We ran r2SCAN meta-GGA on Cu6F11MgO (P1) and found that its energy above hull (E_hull) is 72 meV/atom, its atomization energy per atom is 3.90 eV atom⁻¹, its DOS at the Fermi level is 0.29 per eV per atom, its band-structure Sommerfeld coefficient γ_band is 12.9 mJ/(mol K²) and its volumetric mass density is 4.68 g cm⁻³.
When Al6Co5Cr (Cmmm) is calculated with r2SCAN meta-GGA, the energy above hull (E_hull) is 34 meV/atom, the atomization energy per atom is 4.51 eV atom⁻¹, the DOS at the Fermi level is 0.22 per eV per atom, the band-structure Sommerfeld coefficient γ_band is 6.2 mJ/(mol K²) and the volumetric mass density is 5.94 g cm⁻³.
When IrLa4Rh2 (Fdd2) is calculated with r2SCAN meta-GGA, the energy above hull (E_hull) is 46 meV/atom, the atomization energy per atom is 5.53 eV atom⁻¹, the DOS at the Fermi level is 0.62 per eV per atom, the band-structure Sommerfeld coefficient γ_band is 10.22 mJ/(mol K²), the volumetric mass density is 7.91 g cm⁻³ and the ΔH_f (incl. SOC) is -0.697 eV atom⁻¹.
We ran r2SCAN meta-GGA on Ga8Pt3Sr3 (Immm) and found that its energy above hull (E_hull) is 97 meV/atom, its atomization energy per atom is 3.91 eV atom⁻¹, its DOS at the Fermi level is 0.23 per eV per atom, its band-structure Sommerfeld coefficient γ_band is 7.6 mJ/(mol K²), its volumetric mass density is 8.16 g cm⁻³ and its ΔH_f (incl. SOC) is -0.670 eV atom⁻¹.